DFT results

HSE06 gives W4Nb5 (P-3m1) a conventional cell volume (Z = 1) of 151.0 Å³ and a volume per atom of 16.78 Å³.
GGA-PBEsol gives CdZnO2 (P-4m2, No. 115) a conventional cell volume of 55.33 Å³ and a number of formula units Z of 1.
PET-MAD-S 1.6 (machine-learned potential) predicts that Ti3Nb3C2 (Pmm2) has a conventional cell volume of 117.8 Å³ and a number of formula units Z of 1.
HSE06+D3 gives B3As2P (Cmc21) a conventional cell volume (24 atoms) of 300.0 Å³.
HSE06 predicts that Cu4Mg4NiO9 (C2/m, No. 12) has a conventional cell volume of 347.0 Å³ and a number of atoms in the cell of 36.
PET-OMat-S (machine-learned potential) gives Sc2ZrN2 (Immm) a conventional cell volume of 143.3 Å³ and a number of atoms in the cell of 10.
HSE06 predicts that CdHg3S4 (Fmm2, No. 42) has a conventional cell volume (32 atoms) of 830.8 Å³ and a volume per atom of 25.96 Å³.
LDA gives rosiaite-type CaSb2O6 a conventional cell volume (Z = 1) of 119.0 Å³.
PBEsol+U gives LuTiSi (P4/nmm, No. 129) a conventional cell volume of 113.3 Å³ and a number of atoms in the cell of 6.
PET-MAD-S 1.6 (machine-learned potential) predicts that LiAlVP3 (Ama2) (remark: doubtful: it relaxed to a cell whose proportions differ from the given one's by over 8%) has a conventional cell volume of 448.6 Å³, a number of atoms in the cell of 24 and a volume per atom of 18.69 Å³.
HISS gives TaNbIr10 (C2/m) a conventional cell volume (24 atoms) of 343.8 Å³.
GGA-PBE gives WMo3 (P2/m, No. 10) a conventional cell volume of 63.33 Å³ and a number of formula units Z of 1.
r2SCAN+rVV10 predicts that CsHgTe2 (Cccm) has a conventional cell volume (Z = 4) of 662.6 Å³ and a volume per atom of 41.41 Å³.
r2SCAN+rVV10 gives hexagonal LaBr3 (P6_3/m, No. 176) a conventional cell volume of 248.1 Å³ and a number of formula units Z of 2.
r2SCAN+rVV10 predicts that Zr2In3 (P4/m, No. 83) has a conventional cell volume (Z = 2) of 218.8 Å³.
PW91 gives zinc-blende GaP (F-43m, No. 216) a conventional cell volume (Z = 4) of 169.9 Å³.
GGA-PBEsol gives Rb2PdO2 (Immm, No. 71) a conventional cell volume of 174.8 Å³ and a number of formula units Z of 2.
GGA-PBEsol predicts that HfTi2Ga4 (Immm, No. 71) has a conventional cell volume (Z = 2) of 225.5 Å³.
r²SCAN gives Bi2Fe4O9 (Pbam) a conventional cell volume of 406.5 Å³ and a number of atoms in the cell of 30.
WC predicts that RbLi2As (R-3m, No. 166) has a conventional cell volume (hexagonal axes, Z = 3) of 302.0 Å³.
GGA-PBE gives Nb3Co5Ni3 (Cm, No. 8) a conventional cell volume of 274.7 Å³ and a number of formula units Z of 2.
r²SCAN gives NiBe7C2 (I4/mmm, No. 139) a conventional cell volume (Z = 2) of 147.4 Å³.
BLYP gives PtZn3 (I4/mmm, No. 139) a conventional cell volume of 124.0 Å³ and a number of formula units Z of 2.
r²SCAN gives SbB7O12 (P-1) a conventional cell volume of 508.0 Å³, a number of formula units Z of 2 and a volume per atom of 12.70 Å³.
MACE-MPA-0 (machine-learned potential) gives Zr2Ge (I4/mcm) a conventional cell volume (12 atoms) of 241.8 Å³.
r²SCAN predicts that Sc2B3 (Cmcm, No. 63) has a conventional cell volume of 228.0 Å³, a number of formula units Z of 4 and a volume per atom of 11.40 Å³.
r²SCAN predicts that TiTaRuAl5 (P4/mmm, No. 123) has a conventional cell volume of 122.1 Å³, a number of formula units Z of 1 and a volume per atom of 15.26 Å³.
SCAN+rVV10 gives La3AlO (P4/mmm, No. 123) a conventional cell volume of 122.9 Å³ and a number of formula units Z of 1.
PET-MAD-S 1.6 (machine-learned potential) gives MgHg2Zn3S6 (P3m1, No. 156) a conventional cell volume of 265.9 Å³ and a number of formula units Z of 1.
r2SCAN+rVV10 predicts that Au2InGaSe4 (I222, No. 23) has a conventional cell volume (16 atoms) of 403.2 Å³ and a volume per atom of 25.20 Å³.
r²SCAN gives CsPr2Te2I3 (Cmcm, No. 63) a conventional cell volume of 1460 Å³ and a number of formula units Z of 4.
GGA-PBEsol predicts that V3Ru2 (P4/mmm, No. 123) has a conventional cell volume (Z = 2) of 130.3 Å³ and a volume per atom of 13.03 Å³.